| Crystal | Space group | Functional | Remark | Result |
|---|---|---|---|---|
| Zr2N2Te | Immm | BLYP | doubtful: it includes the strain energy of another functional's geometry | energy relative to the P63/mmc structure -22.65 meV/atom |
| ZnTaO3 | P-1 | r²SCAN | - | net magnetic moment 0.0 μB/atom |